Computed values

compound	space group	theory	result
MoSe3TeZr	P3m1	BEEF-vdW	conventional cell volume (6 atoms) 154.9 Å³
aluminum indium oxide (AlInO3)	R3c	r2SCAN meta-GGA	volume of the conventional unit cell (hexagonal axes) 305.3 Å³; number of atoms in the cell 30; volume per atom 10.18 Å³
Ni6Cu2AgIn3	P-6m2	PET-OMat-S (machine-learned potential)	unit cell volume 191.9 Å³; number of formula units Z 1; volume per atom 16.00 Å³
MgSnN2 (magnesium tin nitride)	I-42d	DFT (PBEsol)	unit-cell volume (Z = 4) 223.3 Å³
Co2PtCu2	Cmmm	r2SCAN meta-GGA	cell volume (20 atoms) 241.6 Å³
Ag2PRbS2Se2	C2	r2SCAN+rVV10	unit cell volume 385.9 Å³; number of formula units Z 2; volume per atom 24.12 Å³
AlB3P4	Pmm2	r2SCAN+D3(BJ)	conventional cell volume (8 atoms) 143.5 Å³
InGaS3	Cmc21	rVV10	unit-cell volume (Z = 4) 462.3 Å³; volume per atom 23.11 Å³
AsIn3Sb2	Imm2	DFT (PBEsol)	cell volume (12 atoms) 388.4 Å³
Pb2S2SnTe	P-3m1	DFT-LDA	unit cell volume 158.5 Å³; number of formula units Z 1
Ti-Nb-Mo compound TiNbMo2	P2/m	DFT (PBEsol)	cell volume (Z = 1) 63.38 Å³
Ta-W-Ti compound Ta2WTi	P4/mmm	PET-OMat-S (machine-learned potential)	unit-cell volume (4 atoms) 69.60 Å³
cadmium lead fluoride (CdPbF6)	R-3	PET-MAD-S 1.6 (machine-learned potential)	cell volume V (hexagonal axes) 378.8 Å³; number of formula units Z 3
Nb-Mo-Al-Sn compound Nb3Mo3AlSn	Pmm2	r2SCAN+rVV10	unit cell volume 134.1 Å³; number of atoms in the cell 8; volume per atom 16.76 Å³
titanium niobium carbide (TiNbC2)	P4/mmm	PET-OMAD-S (machine-learned potential)	unit cell volume (4 atoms) 41.96 Å³
strontium molybdenum vanadium oxide (Sr2MoVO6)	Fmm2	PBE+U	cell volume V 1022 Å³; number of atoms in the cell 80
potassium indium sulfide (KInS)	P21/m	mBEEF	cell volume V (6 atoms) 191.3 Å³
zirconium manganese iron silicide (Zr4Mn3Fe3Si2)	P-6m2	r2SCAN meta-GGA	cell volume 180.8 Å³; number of atoms in the cell 12
Se3TeV2	P-3m1	rVV10	unit cell volume 266.9 Å³; number of formula units Z 2; volume per atom 22.24 Å³
cubic Sr2Si	Fm-3m	DFT (PBE)	volume of the unit cell 445.0 Å³; number of atoms in the cell 12
terbium scandium sulfide (TbSc4S5)	C2/m	r2SCAN meta-GGA	unit-cell volume 368.0 Å³; number of atoms in the cell 20
gold gallium aluminum selenide (Au2GaAlSe4)	I-42m	r2SCAN+D4+SOC	volume of the unit cell (16 atoms) 384.7 Å³
Ba2SmNbO6 (barium samarium niobate)	Fm-3m	r2SCAN meta-GGA	cell volume (Z = 4) 628.4 Å³
GeHfO3	R3m	SevenNet-l3i5 (machine-learned potential)	unit-cell volume (hexagonal axes, Z = 3) 217.5 Å³